First-principles data

Crystal, Symmetry, Theory, Result
triclinic LiMnF4, "P-1, #2", r2SCAN+U, conventional cell volume (18 atoms) 293.9 Å³
monoclinic V3MoNi8, "C2/m, #12", PBEsol, conventional cell volume (Z = 2) 269.1 Å³
tetragonal HfTa3Ga4Sb4, "I4mm, #107", PET-MAD-S 1.6 (machine-learned potential), conventional cell volume (Z = 2) 472.1 Å³
YZr2O5Cl, P-3m1, r2SCAN+rVV10, conventional cell volume (18 atoms) 243.4 Å³
tetragonal Ag3BiTe4, "I-42m, #121", r2SCAN, conventional cell volume (Z = 2) 543.4 Å³; volume per atom 33.96 Å³
hexagonal YbPt5, "P6/mmm, #191", MACE-MPA-0 (machine-learned potential), conventional cell volume 110.8 Å³; number of atoms in the cell 6
monoclinic HfTi3O8, "P2/m, #10", PET-OMat-S (machine-learned potential), conventional cell volume (12 atoms) 134.2 Å³
monoclinic CuNb3O8, "P2_1/c, #14", HSEsol, conventional cell volume (48 atoms) 545.8 Å³; volume per atom 11.37 Å³